DFT results

When rhombohedral NbTeSe (R3m, rhombohedral) is calculated with r²SCAN+D4, the barrier to sliding is 2.05 meV/Å² and the barrier to sliding, at the harder gap if there are two is 2.05 meV/Å².

We ran r²SCAN+rVV10 on monoclinic CuCrAs$_2$S$_6$ (P2$_1$/c, monoclinic) and found that its barrier to sliding is 2.35 meV/Å² and its barrier to sliding, at the harder gap if there are two is 2.35 meV/Å².

We ran r²SCAN+rVV10 on rhombohedral Ti$_2$CF$_2$ (R$\bar{3}$m, rhombohedral) and found that its barrier to sliding is 3.26 meV/Å² and its barrier to sliding, at the harder gap if there are two is 3.26 meV/Å².